Calculated properties

Formula, Symmetry, Functional, Remark, Result
CuPdLa2Ge6, #99, DFT (PBEsol), -, conventional cell volume 194.3 Å³; number of formula units Z 1
Ti2N2O, #139, DFT (PBEsol), -, conventional cell volume (10 atoms) 139.3 Å³
BaGeSe3, #12, r2SCAN+rVV10, -, conventional cell volume (Z = 4) 585.0 Å³
fcc LaH3, -, r2SCAN+rVV10, -, conventional cell volume 171.4 Å³; number of formula units Z 4; volume per atom 10.71 Å³
DyPr2K3S6, #12, r2SCAN+rVV10, -, conventional cell volume 649.9 Å³; number of formula units Z 2
PbCr3, #223, PET-OMat-S (machine-learned potential), -, conventional cell volume (8 atoms) 112.8 Å³; volume per atom 14.10 Å³
Pb2TeS, P4/mmm, PET-OMAD-S (machine-learned potential), -, conventional cell volume (4 atoms) 119.9 Å³
ordered W0.5Mo0.5S2, #187, DFT-LDA, -, conventional cell volume 101.9 Å³; number of atoms in the cell 6
CaF2-type Ga2Pt, -, SevenNet-0 (machine-learned potential), -, conventional cell volume (Z = 4) 216.4 Å³; volume per atom 18.03 Å³
SbAsSeS2, #62, r2SCAN+D4, -, conventional cell volume (20 atoms) 503.8 Å³
Sr4V2O21Se6, #43, vdW-DF2, -, conventional cell volume 4240 Å³; number of formula units Z 8
Li2CaOSe, P4/mmm, HSE12s, -, conventional cell volume (5 atoms) 76.47 Å³
C16 Zr2Ni, I4/mcm, r2SCAN meta-GGA, -, conventional cell volume 219.7 Å³; number of formula units Z 4
AgNOF4, #87, r2SCAN meta-GGA, -, conventional cell volume 403.8 Å³; number of atoms in the cell 28
Pb2CGe, Pmn21, PET-OMAD-S (machine-learned potential), -, conventional cell volume 192.8 Å³; number of atoms in the cell 8
Na3TaS4, P-43n, r2SCAN+rVV10, -, conventional cell volume 410.2 Å³; number of formula units Z 2
Cu3K2Br5, #12, SevenNet-l3i5+D3(BJ) (machine-learned potential), -, conventional cell volume 488.8 Å³; number of formula units Z 2; volume per atom 24.44 Å³
Ta3ZrCa3N8, #166, r2SCAN meta-GGA, -, conventional cell volume (hexagonal axes) 581.4 Å³; number of atoms in the cell 45
CdI2-type TiCl2, -, B3LYP, it relaxed far from the starting structure, conventional cell volume (Z = 1) 124.9 Å³
Pd5Ge, #67, vdW-DF3-opt1, -, conventional cell volume 351.7 Å³; number of atoms in the cell 24; volume per atom 14.65 Å³
Zn2SnSe3S, Cm, r2SCAN meta-GGA, -, conventional cell volume (14 atoms) 346.1 Å³
B1 ZnS, -, DFT-LDA, -, conventional cell volume (Z = 4) 122.5 Å³
InF3, R-3c, PET-OMat-S (machine-learned potential), -, conventional cell volume (hexagonal axes) 388.2 Å³; number of formula units Z 6; volume per atom 16.18 Å³
ordered In0.75Ga0.25P, #121, PET-OMat-S+D3(BJ) (machine-learned potential), -, conventional cell volume (16 atoms) 385.5 Å³